Calculated properties

Ca2SnPbAsP [P4mm], +2% isotropic strain within the (001) plane | r2SCAN | density of states within about 0.2 eV of the Fermi level: 0.239 states/eV per atom | energy relative to the unstrained cell: 7.676 meV/atom | mean in-plane stress, positive in tension: 2.146 GPa
LaPdAl11 [C2/m] | r2SCAN | mean Bader charge (La): 1.29 e | mean Bader charge (Pd): -2.69 e | mean Bader charge (Al): 0.13 e
MgTa2Co3Sb3 [Cc] | r2SCAN | electron density of states mass: 3.1 m_e | effective density of conduction states at 300 K: 1.4e+20 per cm³ | distance to the next conduction band: 0.00 eV | hole mass: 3.3 m_e | hole density of states mass: 7.4 m_e | effective density of valence states at 300 K: 5.1e+20 per cm³
L10 CoPt [P4/mmm], (101) surface plane, terminated by CoPt over CoPt | r2SCAN | moment within spheres of topmost atoms (Co): 2.21 μB | moment within spheres of topmost atoms (Pt): 0.35 μB
MgPd(110) (Pm-3m) covered by Mo2B(101) (I4/mcm) | r2SCAN+rVV10 | work of separation: 3.11 J/m² | shortest distance across: 2.43 Å | contact potential: -0.06 eV
NaCrZr2F11 [C2/m] | r2SCAN+U shifted to the HSE06 gap | refractive index at 589 nm (along c): 1.48 | refractive index at 589 nm (perpendicular to the bc plane): 1.51 | refractive index at 589 nm (along b): 1.51
Ga2GeTe [Pmn21] | r2SCAN+rVV10 | energy of formation: -0.17 eV per atom
AgSO4 [P-1], at 300 K | r2SCAN | median speed (heat carriers along the worst direction): 1.3 km/s